Au2 Se2 Si1 Te2 Zn1 (C2, No. 5) by DFT-PBEsol -> volume of the conventional unit cell (Z = 2) 412.8 Å³, volume per atom 25.80 Å³
Br1 Cl1 Sr1 (Pnma, No. 62) by DFT-r2SCAN -> unit-cell volume 331.8 Å³, number of atoms in the cell 12